DFT results

DFT (r2SCAN) predicts that AgGaO2 (C2/m, No. 12) has an elastic Debye temperature of 382.7 K.
r²SCAN with HSE06 band edges predicts that Er at the Bi position in Bi6O15P2Zn (C2, No. 5) (Wyck. 4c, x/a = 0.03, y/b = 0.54, z/c = 0.74) has an emission width at 300 K (electron capture at charge +1) of 0.69 eV.
DFT (r2SCAN) predicts that Ca2MgPd (P4/mmm, No. 123) has an electrons per atom (filled shells, Pd 4d) of 9.7 and a band centre from the Fermi level (filled shells, Pd 4d) of -2.86 eV.
DFT (r2SCAN) gives the (21-30) facet of BCeCo4 (P6/mmm, No. 191) a surface energy of 2.1 J/m².